Computed values

La5AsS4 (I4/mmm) | DFT (PBEsol) | crystal density: 5.89 g/cc | E_hull (compound itself excluded from the hull): 9 meV per atom | DOS at EF: 0.47 per eV per atom
Ge2AsS2 (C2/m) | r2SCAN+rVV10 | E_f: -0.07 eV per atom
Pd5GeP (P4/mmm) | r2SCAN meta-GGA | nearest-neighbour bond length d(Pd–P): 2.41 Å | nearest-neighbour bond length d(Pd–Ge): 2.76 Å
K3Ho3ZrS8 (R-3m) | r2SCAN+rVV10 (remark: 4f levels left out) | calculated Eg: 2.15 eV
Bi2Mg4O9 (P-3c1), native Bi interstitial (Bi_i) | r2SCAN with HSE06 band edges (remark: further charges may be stable) | number of unpaired electrons in the +4 charge state: 1 | number of unpaired electrons in the +3 charge state: 0.00 | number of unpaired electrons in the +2 charge state: 1 | number of unpaired electrons in the +1 charge state: 0.00
Rb2As3 (Fmmm), neutral interstitial O atom (O_i), calculated in a cell of 30 atoms | r2SCAN meta-GGA | largest host-atom relaxation distance: 0.330 Å
CsAlSe2 (C2/c) | r2SCAN meta-GGA | incompressibility: 15 GPa
CsCl-type caesium bromide, Cs vacancy diffusion, q = -1 | CCSD(T) embedded in RPA+ (remark: not checked against measurements) | migration barrier for the shortest hop (4.33 Å): 0.39 eV
ScPtAlSi (C2/m) | r2SCAN meta-GGA | nearest-neighbour spacing d(Si–Si): 2.42 Å | nearest-neighbour bond length d(Pt–Si): 2.49 Å | nearest-neighbour bond length d(Pt–Al): 2.54 Å | nearest-neighbour bond length d(Sc–Pt): 2.75 Å
Sr2MnRh3As4 (P-4m2) | r2SCAN meta-GGA | Fermi-level DOS projected onto Sr 4d orbitals (per eV per Sr atom): 0.31 | Fermi-level DOS projected onto Mn 3d orbitals (per eV per Mn atom): 0.44 | Fermi-level DOS projected onto Rh 4d orbitals (per eV per Rh atom): 0.76 | Fermi-level DOS projected onto As 4s orbitals (per eV per As atom): 0.059 | Fermi-level DOS projected onto As 4p orbitals (per eV per As atom): 0.39
bilayer ScPS4 | r2SCAN+rVV10 (remark: this method failed a lab check: work of separation) | separation work: 0.231 J/m²
LiCuIn2TeSe3 (Cm) | HSE06 hybrid DFT | mean interatomic distance between tellurium and its 4 nearest neighbouring atoms: 2.718 Å | mean interatomic distance between selenium and its 4 nearest neighbouring atoms: 2.560 Å
hafnium silicon selenide (HfSiSe) (P4/nmm) | HSE06 + SOC | intrinsic Saa(300 K): -2 uV/K | intrinsic Saa(600 K): -3 uV/K | Sc (undoped, 300 K): -29 uV/K
Cd4Al (Immm) | DFT (PBEsol) | volume: 20.3 Å³ per atom
Ti3ReRh2 (P4/mmm) | r2SCAN meta-GGA | plasma frequency ωp: 4.26 eV | root-mean-square Fermi velocity: 4.20 ×10⁵ m/s | product of resistivity and mean free path: 11.9 ×10⁻¹⁶ Ω m² | smallest principal plasma frequency: 3.29 eV | ħω_p (max): 4.67 eV | ρλ product along the best axis: 9.88 ×10⁻¹⁶ Ω m²
strontium gallate (SrGa2O4) (P2_1), vanadium-for-Ga substitution, Wyckoff site 2a, x = 0.22, y = 0.67, z = 0.72 | HSE06 hybrid DFT (remark: further charges may be stable) | E(+2/+1) - E_VBM: 2.14 eV | E_CBM - E(+2/+1): 2.67 eV | E(+1/0) - E_VBM: 3.47 eV | donor ionization energy (+1/0): 1.34 eV
AgZn2InTe4 (I-42m) | r2SCAN+rVV10 | rms atomic displacement of silver per Cartesian direction at 298 K: 0.158 Å | rms atomic displacement of zinc per Cartesian direction at 298 K: 0.135 Å | rms atomic displacement of indium per Cartesian direction at 298 K: 0.124 Å | rms atomic displacement of tellurium per Cartesian direction at 298 K: 0.118 Å
Ti2V3Mn (R-3m) | MACE-MPA-0 (machine-learned potential) | incompressibility: 155 GPa
Ga2TaO3 (P2) | r2SCAN meta-GGA | crystal density: 7.38 g/cc | E_hull (compound itself excluded from the hull): 56 meV per atom | E_coh per atom: 5.73 eV per atom | DOS at EF: 0.08 per eV per atom
La3Ir2 (R-3), La_i diffusion, path: the easiest that leads in all three directions | r2SCAN on a learned potential's paths | migration energy for three-dimensional diffusion: 0.63 eV
Mn3FeAl4 (P4/mmm) | r2SCAN meta-GGA | site-projected magnetic moment of Fe: -2.58 Bohr magnetons
Rb3Ca2Br7 (I4/mmm) | r2SCAN+rVV10 | principal EFG component Vzz at the Ca site: -0.47 ×10²¹ V/m² | asymmetry parameter η of the Ca EFG tensor: 0.00 | magnitude of e²qQ/h at the Ca site: 0.466 MHz | highest-frequency Ca NQR line: 0.100 MHz
LiBaLaTe3 (Cmcm) | r2SCAN+rVV10 | principal EFG component Vzz at the Li site: -0.034 ×10²¹ V/m² | asymmetry parameter η of the Li EFG tensor: 0.36 | magnitude of e²qQ/h at the Li site: 0.033 MHz | highest-frequency Li NQR line: 0.017 MHz | principal EFG component Vzz at the Ba site: -3.91 ×10²¹ V/m² | asymmetry parameter η of the Ba EFG tensor: 0.40
L12 Pd3Pt (Pm-3m) | r2SCAN meta-GGA | imaginary part of the interband dielectric function at 3 eV: 10 | imaginary part of the interband dielectric function at 5 eV: 4.3
Rb3WO3F3 (R3) | r2SCAN meta-GGA | calculated direct band gap with SOC: 4.93 eV
Pa3Ru2RhGa3 (P-62m) | r2SCAN meta-GGA | maximum ρλ over the transport axes: 32.6 ×10⁻¹⁶ Ω m²
Ag2AuZn2 (C2/m) | r2SCAN meta-GGA | Fermi-level DOS projected onto Ag 4d orbitals (per eV per Ag atom): 0.036 | Fermi-level DOS projected onto Au 5d orbitals (per eV per Au atom): 0.054 | Fermi-level DOS projected onto Zn 3d orbitals (per eV per Zn atom): 0.005
AgZn2Ga3 (Fddd) | r2SCAN meta-GGA | DOS at EF: 0.27 per eV per atom
ilmenite zinc tin trioxide, Sn 3d5/2 core level | HSE06 hybrid DFT | binding energy relative to the valence band maximum: 480.86 eV
Sr5Ag2O8 (I4/mmm) | r2SCAN meta-GGA | n-type DOS effective mass: 0.81 m_e | conduction-band effective DOS at room temperature: 1.8e+19 per cm³ | CB1–CB2 separation: 1.20 eV | valence-band hole effective mass: 3.5 m_e | density of states effective mass of holes: 5.2 m_e | effective density of states for holes at room temperature: 3e+20 per cm³
HgGa4As4Se (R3m) | r2SCAN meta-GGA | volume: 23.9 Å³ per atom
Sc3AlN4 (Pm-3m), 5 GPa | PBE0 | calculated Eg: 2.08 eV